Mg₂Pt₆B (space group P4/mmm) by r2SCAN => ε_2^inter(3 eV) 9.3, ε_2^inter(5 eV) 5.4
Mo₃Al₄ (space group I4/mmm) by SevenNet-l3i5 (machine-learned potential) => volume per atom 15.2 Å³/atom